At the r2SCAN level, tetragonal PtPd2Y5 [I4/mcm] shows a plasma frequency of 1.80 eV, a root-mean-square Fermi velocity of 1.75 ×10⁵ m/s, an interconnect figure of merit ρλ of 29.5 ×10⁻¹⁶ Ω m², a smallest principal plasma frequency of 1.53 eV, a highest plasma frequency ω_p in any direction of 1.92 eV and an electrical resistivity times electron mean free path (ρ·λ) for transport along the best axis of 26.3 ×10⁻¹⁶ Ω m².
According to r2SCAN+rVV10, AuSn4As2 [P-1] has a plasma frequency of 5.17 eV, a root-mean-square Fermi velocity of 8.11 ×10⁵ m/s, an interconnect figure of merit ρλ of 16.0 ×10⁻¹⁶ Ω m², a smallest principal plasma frequency of 4.54 eV, a highest plasma frequency ω_p in any direction of 5.80 eV and an electrical resistivity times electron mean free path (ρ·λ) for transport along the best axis of 13.0 ×10⁻¹⁶ Ω m².
At the r2SCAN level, tetragonal AlGa2La2 [P4/mbm] shows a plasma frequency of 2.89 eV, a root-mean-square Fermi velocity of 3.29 ×10⁵ m/s, an interconnect figure of merit ρλ of 20.9 ×10⁻¹⁶ Ω m², a smallest principal plasma frequency of 2.81 eV, a highest plasma frequency ω_p in any direction of 3.05 eV and an electrical resistivity times electron mean free path (ρ·λ) for transport along the best axis of 18.7 ×10⁻¹⁶ Ω m².
At the r2SCAN level, monoclinic SnGa4Zn2 [C2/m] shows a plasma frequency of 8.01 eV, a root-mean-square Fermi velocity of 12.1 ×10⁵ m/s, an interconnect figure of merit ρλ of 9.71 ×10⁻¹⁶ Ω m², a smallest principal plasma frequency of 7.46 eV, a highest plasma frequency ω_p in any direction of 8.38 eV and an electrical resistivity times electron mean free path (ρ·λ) for transport along the best axis of 8.99 ×10⁻¹⁶ Ω m².
At the r2SCAN level, tetragonal Pt2RuLa3 [P4/mmm] shows a plasma frequency of 4.08 eV, a root-mean-square Fermi velocity of 5.86 ×10⁵ m/s, an interconnect figure of merit ρλ of 18.5 ×10⁻¹⁶ Ω m², a smallest principal plasma frequency of 3.71 eV, a highest plasma frequency ω_p in any direction of 4.74 eV and an electrical resistivity times electron mean free path (ρ·λ) for transport along the best axis of 15.3 ×10⁻¹⁶ Ω m².
According to r2SCAN, orthorhombic AgCu2Pd [Cmmm] has a plasma frequency of 6.82 eV, a root-mean-square Fermi velocity of 9.76 ×10⁵ m/s, an interconnect figure of merit ρλ of 10.5 ×10⁻¹⁶ Ω m², a smallest principal plasma frequency of 6.41 eV, a highest plasma frequency ω_p in any direction of 7.50 eV and an electrical resistivity times electron mean free path (ρ·λ) for transport along the best axis of 9.09 ×10⁻¹⁶ Ω m².
According to r2SCAN+rVV10, rhombohedral ZrCl [R-3m] has a plasma frequency of 1.10 eV, a root-mean-square Fermi velocity of 1.98 ×10⁵ m/s, an interconnect figure of merit ρλ of 92.2 ×10⁻¹⁶ Ω m², a smallest principal plasma frequency of 0.19 eV, a highest plasma frequency ω_p in any direction of 1.34 eV and an electrical resistivity times electron mean free path (ρ·λ) for transport along the best axis of 62.9 ×10⁻¹⁶ Ω m².
At the r2SCAN level, tetragonal AuPdV3 [I4mm] shows a plasma frequency of 3.22 eV, a root-mean-square Fermi velocity of 2.77 ×10⁵ m/s, an interconnect figure of merit ρλ of 14.3 ×10⁻¹⁶ Ω m², a smallest principal plasma frequency of 2.26 eV, a highest plasma frequency ω_p in any direction of 3.61 eV and an electrical resistivity times electron mean free path (ρ·λ) for transport along the best axis of 11.5 ×10⁻¹⁶ Ω m².
According to r2SCAN, hexagonal Sn3IrMg3 [P6_3/mmc] has a plasma frequency of 3.68 eV, a root-mean-square Fermi velocity of 6.92 ×10⁵ m/s, an interconnect figure of merit ρλ of 26.8 ×10⁻¹⁶ Ω m², a smallest principal plasma frequency of 3.09 eV, a highest plasma frequency ω_p in any direction of 4.64 eV and an electrical resistivity times electron mean free path (ρ·λ) for transport along the best axis of 18.1 ×10⁻¹⁶ Ω m².
According to r2SCAN, orthorhombic Y2Ge [Cmcm] has a plasma frequency of 1.63 eV, a root-mean-square Fermi velocity of 3.27 ×10⁵ m/s, an interconnect figure of merit ρλ of 63.8 ×10⁻¹⁶ Ω m², a smallest principal plasma frequency of 1.42 eV, a highest plasma frequency ω_p in any direction of 1.80 eV and an electrical resistivity times electron mean free path (ρ·λ) for transport along the best axis of 51.2 ×10⁻¹⁶ Ω m².
At the r2SCAN+rVV10 level, EuOs4Sb12 [Im-3] shows a plasma frequency of 1.94 eV, a root-mean-square Fermi velocity of 2.05 ×10⁵ m/s, an interconnect figure of merit ρλ of 30.9 ×10⁻¹⁶ Ω m² and a current spin polarization of 12 %.
At the r2SCAN level, monoclinic ZnLa4C [C2/c] shows a plasma frequency of 1.82 eV, a root-mean-square Fermi velocity of 2.12 ×10⁵ m/s, an interconnect figure of merit ρλ of 33.8 ×10⁻¹⁶ Ω m², a smallest principal plasma frequency of 1.61 eV, a highest plasma frequency ω_p in any direction of 2.11 eV and an electrical resistivity times electron mean free path (ρ·λ) for transport along the best axis of 25.9 ×10⁻¹⁶ Ω m².
According to r2SCAN, rhombohedral Ga4Pd2IrBa [R-3m] has a plasma frequency of 4.50 eV, a root-mean-square Fermi velocity of 5.70 ×10⁵ m/s, an interconnect figure of merit ρλ of 15.4 ×10⁻¹⁶ Ω m², a smallest principal plasma frequency of 2.41 eV, a highest plasma frequency ω_p in any direction of 5.25 eV and an electrical resistivity times electron mean free path (ρ·λ) for transport along the best axis of 12.0 ×10⁻¹⁶ Ω m².
According to r2SCAN, orthorhombic InNi2Sm2 [Cmmm] has a plasma frequency of 4.14 eV, a root-mean-square Fermi velocity of 4.97 ×10⁵ m/s, an interconnect figure of merit ρλ of 15.1 ×10⁻¹⁶ Ω m², a smallest principal plasma frequency of 2.72 eV, a highest plasma frequency ω_p in any direction of 5.00 eV and an electrical resistivity times electron mean free path (ρ·λ) for transport along the best axis of 10.3 ×10⁻¹⁶ Ω m².
At the r2SCAN level, monoclinic ZnAuCa2N [P2_1/m] shows a plasma frequency of 3.38 eV, a root-mean-square Fermi velocity of 4.99 ×10⁵ m/s, an interconnect figure of merit ρλ of 23.9 ×10⁻¹⁶ Ω m², a smallest principal plasma frequency of 1.65 eV, a highest plasma frequency ω_p in any direction of 5.01 eV and an electrical resistivity times electron mean free path (ρ·λ) for transport along the best axis of 12.5 ×10⁻¹⁶ Ω m².
At the r2SCAN+rVV10 level, tetragonal VBaP [P4/nmm] shows a plasma frequency of 1.12 eV, a root-mean-square Fermi velocity of 3.00 ×10⁵ m/s, an interconnect figure of merit ρλ of 125 ×10⁻¹⁶ Ω m², a smallest principal plasma frequency of 0.77 eV, a highest plasma frequency ω_p in any direction of 1.25 eV and an electrical resistivity times electron mean free path (ρ·λ) for transport along the best axis of 100 ×10⁻¹⁶ Ω m².
According to r2SCAN, orthorhombic MnTiB3 [Cmcm] has a plasma frequency of 2.63 eV, a root-mean-square Fermi velocity of 3.17 ×10⁵ m/s, an interconnect figure of merit ρλ of 25.2 ×10⁻¹⁶ Ω m², a smallest principal plasma frequency of 2.07 eV, a highest plasma frequency ω_p in any direction of 2.87 eV and an electrical resistivity times electron mean free path (ρ·λ) for transport along the best axis of 20.4 ×10⁻¹⁶ Ω m².
At the r2SCAN level, monoclinic Ir4Rh2Fe3 [C2/m] shows a plasma frequency of 2.66 eV, a root-mean-square Fermi velocity of 2.35 ×10⁵ m/s, an interconnect figure of merit ρλ of 17.9 ×10⁻¹⁶ Ω m², a smallest principal plasma frequency of 2.16 eV, a highest plasma frequency ω_p in any direction of 3.05 eV and an electrical resistivity times electron mean free path (ρ·λ) for transport along the best axis of 13.4 ×10⁻¹⁶ Ω m².
At the r2SCAN level, rhombohedral Zn9Ag2La [R-3m] shows a plasma frequency of 4.10 eV, a root-mean-square Fermi velocity of 6.81 ×10⁵ m/s, an interconnect figure of merit ρλ of 20.9 ×10⁻¹⁶ Ω m², a smallest principal plasma frequency of 3.65 eV, a highest plasma frequency ω_p in any direction of 4.31 eV and an electrical resistivity times electron mean free path (ρ·λ) for transport along the best axis of 19.3 ×10⁻¹⁶ Ω m².
According to r2SCAN, Mn4Al11 [P-1] has a plasma frequency of 2.45 eV, a root-mean-square Fermi velocity of 3.28 ×10⁵ m/s, an interconnect figure of merit ρλ of 29.4 ×10⁻¹⁶ Ω m², a smallest principal plasma frequency of 1.88 eV, a highest plasma frequency ω_p in any direction of 2.91 eV and an electrical resistivity times electron mean free path (ρ·λ) for transport along the best axis of 23.3 ×10⁻¹⁶ Ω m².
According to r2SCAN, monoclinic Al4Zn3 [C2/m] has a plasma frequency of 9.38 eV, a root-mean-square Fermi velocity of 12.4 ×10⁵ m/s, an interconnect figure of merit ρλ of 7.46 ×10⁻¹⁶ Ω m², a smallest principal plasma frequency of 8.75 eV, a highest plasma frequency ω_p in any direction of 10.30 eV and an electrical resistivity times electron mean free path (ρ·λ) for transport along the best axis of 6.51 ×10⁻¹⁶ Ω m².
At the r2SCAN level, tetragonal ZnAgYLa [P4mm] shows a plasma frequency of 3.52 eV, a root-mean-square Fermi velocity of 4.35 ×10⁵ m/s, an interconnect figure of merit ρλ of 18.0 ×10⁻¹⁶ Ω m², a smallest principal plasma frequency of 3.26 eV, a highest plasma frequency ω_p in any direction of 3.65 eV and an electrical resistivity times electron mean free path (ρ·λ) for transport along the best axis of 16.9 ×10⁻¹⁶ Ω m².
According to r2SCAN, orthorhombic Zn2AgZr [Cmcm] has a plasma frequency of 3.81 eV, a root-mean-square Fermi velocity of 3.91 ×10⁵ m/s, an interconnect figure of merit ρλ of 15.0 ×10⁻¹⁶ Ω m², a smallest principal plasma frequency of 3.51 eV, a highest plasma frequency ω_p in any direction of 4.01 eV and an electrical resistivity times electron mean free path (ρ·λ) for transport along the best axis of 14.5 ×10⁻¹⁶ Ω m².
According to r2SCAN, Zr4TiZn3 [P4/mmm] has a plasma frequency of 2.37 eV, a root-mean-square Fermi velocity of 2.51 ×10⁵ m/s, an interconnect figure of merit ρλ of 23.4 ×10⁻¹⁶ Ω m², a smallest principal plasma frequency of 1.84 eV, a highest plasma frequency ω_p in any direction of 2.60 eV and an electrical resistivity times electron mean free path (ρ·λ) for transport along the best axis of 19.8 ×10⁻¹⁶ Ω m².
At the r2SCAN level, Mg2Lu Laves phase shows a plasma frequency of 3.85 eV, a root-mean-square Fermi velocity of 4.25 ×10⁵ m/s, an interconnect figure of merit ρλ of 14.9 ×10⁻¹⁶ Ω m², a smallest principal plasma frequency of 3.82 eV, a highest plasma frequency ω_p in any direction of 3.92 eV and an electrical resistivity times electron mean free path (ρ·λ) for transport along the best axis of 14.9 ×10⁻¹⁶ Ω m².
At the r2SCAN level, orthorhombic Mg4LaCa [Imm2] shows a plasma frequency of 3.33 eV, a root-mean-square Fermi velocity of 3.53 ×10⁵ m/s, an interconnect figure of merit ρλ of 17.1 ×10⁻¹⁶ Ω m², a smallest principal plasma frequency of 2.78 eV, a highest plasma frequency ω_p in any direction of 3.61 eV and an electrical resistivity times electron mean free path (ρ·λ) for transport along the best axis of 14.6 ×10⁻¹⁶ Ω m².
At the r2SCAN level, orthorhombic Ga3Mn5 [Cmmm] shows a plasma frequency of 2.70 eV, a root-mean-square Fermi velocity of 2.59 ×10⁵ m/s, an interconnect figure of merit ρλ of 19.1 ×10⁻¹⁶ Ω m², a smallest principal plasma frequency of 2.29 eV, a highest plasma frequency ω_p in any direction of 3.31 eV and an electrical resistivity times electron mean free path (ρ·λ) for transport along the best axis of 13.2 ×10⁻¹⁶ Ω m².
According to r2SCAN, orthorhombic Ni3SiP [Pmc2_1] has a plasma frequency of 4.18 eV, a root-mean-square Fermi velocity of 4.67 ×10⁵ m/s, an interconnect figure of merit ρλ of 14.4 ×10⁻¹⁶ Ω m², a smallest principal plasma frequency of 2.90 eV, a highest plasma frequency ω_p in any direction of 5.06 eV and an electrical resistivity times electron mean free path (ρ·λ) for transport along the best axis of 10.5 ×10⁻¹⁶ Ω m².
According to r2SCAN, tetragonal Ru2CaSb2 [I4/mmm] has a plasma frequency of 3.65 eV, a root-mean-square Fermi velocity of 5.84 ×10⁵ m/s, an interconnect figure of merit ρλ of 21.9 ×10⁻¹⁶ Ω m², a smallest principal plasma frequency of 3.23 eV, a highest plasma frequency ω_p in any direction of 4.37 eV and an electrical resistivity times electron mean free path (ρ·λ) for transport along the best axis of 16.3 ×10⁻¹⁶ Ω m².
According to r2SCAN, triclinic Ge11Si18P3 [P1] has a plasma frequency of 1.62 eV, a root-mean-square Fermi velocity of 3.16 ×10⁵ m/s, an interconnect figure of merit ρλ of 63.2 ×10⁻¹⁶ Ω m², a smallest principal plasma frequency of 1.35 eV, a highest plasma frequency ω_p in any direction of 1.88 eV and an electrical resistivity times electron mean free path (ρ·λ) for transport along the best axis of 50.3 ×10⁻¹⁶ Ω m².
According to r2SCAN, hexagonal AlTiHf [P6_3/mmc] has a plasma frequency of 3.57 eV, a root-mean-square Fermi velocity of 3.25 ×10⁵ m/s, an interconnect figure of merit ρλ of 13.0 ×10⁻¹⁶ Ω m², a smallest principal plasma frequency of 3.24 eV, a highest plasma frequency ω_p in any direction of 4.14 eV and an electrical resistivity times electron mean free path (ρ·λ) for transport along the best axis of 10.5 ×10⁻¹⁶ Ω m².
According to r2SCAN, tetragonal CuRhGe [P4/nmm] has a plasma frequency of 4.08 eV, a root-mean-square Fermi velocity of 7.97 ×10⁵ m/s, an interconnect figure of merit ρλ of 24.8 ×10⁻¹⁶ Ω m², a smallest principal plasma frequency of 3.30 eV, a highest plasma frequency ω_p in any direction of 4.42 eV and an electrical resistivity times electron mean free path (ρ·λ) for transport along the best axis of 21.7 ×10⁻¹⁶ Ω m².